formula, symmetry, case, theory, computed band gap Eg [eV]
ScZrCo2Al, Imm2, -, r²SCAN, 0.00
trigonal BaMgAg2In2, P-3m1, -, r²SCAN, 0.00
tetragonal Li4MgGa2SnO8, P43, -, r²SCAN, 4.28
monoclinic (H3O)UVO6, P21/c, -, HSE, 3.92
monoclinic potassium tellurate(IV) (K2TeO3), Cc, -, HSE, 4.46
monoclinic Hf5B2, C2/m, -, r²SCAN, 0.00
Rb2U3O8(TeO3)2, P-1, -, HSE, 3.90
tetragonal CuMn14S14I, I-4, -, HSE, 2.96
orthorhombic Lu2Cu2O5, Pna21, -, HSE, 3.63
rhombohedral Li4BaSb2, R-3m, -, r2SCAN+rVV10, 0.83
tetragonal CaMgSi2P4, I-4, -, HSE, 1.72
triclinic C36H26Cl2N2O8, P-1, -, HSE, 2.78
triclinic Ti5VSe10, P-1, -, HSE, 0.00
hexagonal YAlO3, P63/mmc, -, r2SCANh, 5.26
monoclinic NpNb2O8, C2/m, -, HSE, 3.64
monoclinic Cs2Cu2NpSe4, C2/m, -, r2SCAN+rVV10, 0.48
tetragonal ordered ZnS0.25Se0.5Te0.25, I-42m, -2% uniaxial strain along [001], r2SCAN0+SOC, 3.24
rhombohedral La4Pt2I, R-3m, -, r2SCAN+rVV10, 0.00
tetragonal B2AsP, I-42d, -, G0W0 with spin-orbit coupling, 2.00
monoclinic PdTe5 (100), P2/m, 15.3 Å film, HSE, 0.00
Sr3Ga4O9, P-1, -, HSE06+D3, 4.74
Tl2Mn2VSe4, C2/m, -, HSE, 1.71
triclinic HgZn2PuO6, P1, -, HSE, 2.45
Ba4OS3, Pmm2, -, r2SCAN+rVV10, 2.43
tetragonal Sr2Sc2O5, P4/mmm, on the lattice of Ba2Sc2O5, HSE, 3.38
monoclinic LiSbSiO5, C2/c, -, HSE, 4.83
tetragonal CsRb2MnBr5, I4/mcm, -, HSE, 4.92
triclinic C14H12F2N4S2, P-1, -, r2SCAN+rVV10, 3.10
trigonal Rb3Cu2AuCl8, P-3m1, -, HSE, 0.00
heidornite (Na2Ca3B5O8(SO4)2(OH)2Cl), -, -, HSE, 7.51
monoclinic CsPbCdCl5, C2/c, -, r2SCAN+rVV10, 3.50
MgGeSb2, I-42d, -, HSE, 0.93